crystal, symmetry, system, theory, lattice thermal conductivity [W/(m K)], isotopically pure lattice thermal conductivity [W/(m K)], lattice thermal conductivity in 100 nm grains [W/(m K)], lattice thermal diffusivity [mm²/s], isochoric heat capacity [MJ/(m³ K)], heat capacity weighted anharmonic linewidth percent of frequency
Er2OS2, P21/c, for T = 300 K, r2SCAN, 3.8, 3.8, 2.5, 1.9, 1.97, 1.6